Calculated properties

Within r2SCAN+rVV10, TlKTe (Pnma, No. 62) is found to have a mean Bader charge (K) of 0.78 e, a mean Bader charge (Tl) of 0.29 e and a mean Bader charge (Te) of -1.07 e.

Al$_{5}$AgFe$_{4}$ (P4/mmm, No. 123) was studied in r²SCAN, where its mean Bader charge (Fe) equals -1.70 e, its mean Bader charge (Ag) equals -0.94 e and its mean Bader charge (Al) equals 1.55 e.

Within r²SCAN, YTaRh2Sb2 (Pmn21) is found to have a mean Bader charge (Y) of 1.67 e, a mean Bader charge (Ta) of 1.46 e, a mean Bader charge (Rh) of -1.23 e and a mean Bader charge (Sb) of -0.34 e.

Within r²SCAN, Np$_{3}$AgLi$_{4}$Se$_{8}$ (R$\bar{3}$m, No. 166) is found to have a mean Bader charge (Li) of 0.91 e, a mean Bader charge (Ag) of 0.42 e, a mean Bader charge (Np) of 1.85 e and a mean Bader charge (Se) of -1.20 e.

La$_{6}$Ge$_{3}$N$_{2}$ (I4/mmm, No. 139) was studied in r²SCAN, where its mean Bader charge (La) equals 1.56 e, its mean Bader charge (Ge) equals -1.94 e and its mean Bader charge (N) equals -1.77 e.

Within r²SCAN, RhCa$_{2}$Na$_{3}$O$_{6}$ (C2/m, No. 12) is found to have a mean Bader charge (Na) of 0.86 e, a mean Bader charge (Ca) of 1.53 e, a mean Bader charge (Rh) of 1.75 e and a mean Bader charge (O) of -1.23 e.

Within r²SCAN, Pt$_{14}$NbTi (P4/mmm, No. 123) is found to have a mean Bader charge (Ti) of 1.71 e, a mean Bader charge (Nb) of 1.76 e and a mean Bader charge (Pt) of -0.25 e.

TiLiRb$_{2}$Sb$_{2}$ (Ibam, No. 72) was studied in r2SCAN+rVV10, where its mean Bader charge (Rb) equals 0.72 e, its mean Bader charge (Li) equals 0.87 e, its mean Bader charge (Ti) equals 1.23 e and its mean Bader charge (Sb) equals -1.77 e.

Ba3WN4 (Pnma) was studied in r²SCAN, where its mean Bader charge (Ba) equals 1.41 e, its mean Bader charge (W) equals 2.27 e and its mean Bader charge (N) equals -1.63 e.

La3Bi2S (P-3m1) was studied in r2SCAN+rVV10, where its mean Bader charge (La) equals 1.55 e, its mean Bader charge (Bi) equals -1.56 e and its mean Bader charge (S) equals -1.53 e.

GaYSe$_{2}$ (R$\bar{3}$m, No. 166) was studied in r2SCAN+rVV10, where its mean Bader charge (Y) equals 1.93 e, its mean Bader charge (Ga) equals 0.58 e and its mean Bader charge (Se) equals -1.25 e.

Within r²SCAN, Rh$_{3}$Ni$_{3}$Ti$_{2}$ (Pmmm, No. 47) is found to have a mean Bader charge (Ti) of 1.51 e, a mean Bader charge (Ni) of -0.27 e and a mean Bader charge (Rh) of -0.74 e.

Al$_{3}$Pt$_{12}$W (P4/mmm, No. 123) was studied in r²SCAN, where its mean Bader charge (W) equals 1.44 e, its mean Bader charge (Pt) equals -0.65 e and its mean Bader charge (Al) equals 2.12 e.

Within r2SCAN+rVV10, Cs3ZnI5 (Pnma, no. 62) is found to have a mean Bader charge (Cs) of 0.82 e, a mean Bader charge (Zn) of 0.80 e and a mean Bader charge (I) of -0.65 e.

C$_{17}$H$_{17}$N$_{3}$OS (P$\bar{1}$, No. 2) was studied in r2SCAN+rVV10, where its mean Bader charge (C) equals 0.18 e, its mean Bader charge (H) equals 0.07 e, its mean Bader charge (O) equals -1.25 e, its mean Bader charge (N) equals -1.02 e and its mean Bader charge (S) equals 0.21 e.

Within r²SCAN, AuPdTi$_{2}$ (P4/mmm, No. 123) is found to have a mean Bader charge (Ti) of 1.28 e, a mean Bader charge (Pd) of -1.29 e and a mean Bader charge (Au) of -1.27 e.